Li8Bi2Po in Immm
functional: r²SCAN
energy above the convex hull: 17 meV per atom
atomization energy per atom: 2.48 eV per atom
ρ_calc: 4.98 g/cm^3
E_form (SOC): -0.677 eV per atom

CaGa2As2O7 in R32
functional: r²SCAN
energy above the convex hull: 21 meV per atom
atomization energy per atom: 4.77 eV per atom
ρ_calc: 4.02 g/cm^3